Computed values

Ba1 Cs2 Se4 U1 (#10) | HSE06 hybrid DFT | computed E$_g$^dir: 2.45 eV
monoclinic Ga2S3 (Cc) | GW (G₀W₀@r2SCAN) | computed E$_g$^dir: 3.51 eV | quasiparticle weight at the valence band maximum: 0.76 | quasiparticle weight at the conduction band minimum: 0.80 | computed E$_g$^SOC: 3.51 eV | computed minimum direct band gap with spin-orbit coupling: 3.51 eV [expt.: band gap 3.2 eV, band gap 3.4 eV]
Li2SiO3 (Cmc21), on the r2SCAN structure | PBEsol-1/2 | computed E$_g$^dir: 8.11 eV
BaCuP (P-6m2) | HSE06 hybrid DFT | computed E$_g$^dir: 0.74 eV | computed E$_g$^SOC: 0.30 eV | computed minimum direct band gap with spin-orbit coupling: 0.73 eV
trigonal CaZn$_2$P$_2$ (#164), based on the r2SCAN crystal structure | GLLB-SC | computed E$_g$^dir: 1.63 eV
Hg3Ga2S6 (R3) | HSE06 hybrid DFT | computed E$_g$^dir: 1.75 eV
TlIn(SeO4)2 (C2/m) | HSE06 hybrid DFT | computed E$_g$^dir: 4.53 eV | computed E$_g$^SOC: 4.23 eV | computed minimum direct band gap with spin-orbit coupling: 4.51 eV
monoclinic Fr$_2$BaNb$_2$O$_7$ (#12) | HSE06 hybrid DFT | computed E$_g$^dir: 3.99 eV | computed E$_g$^SOC: 3.46 eV | computed minimum direct band gap with spin-orbit coupling: 3.90 eV